orthorhombic Mg3CdS4 (space group Cmmm)
functional: r2SCAN+rVV10
remark: no self-trapped carrier was found
self-trapping energy of the hole polaron: 0.00 eV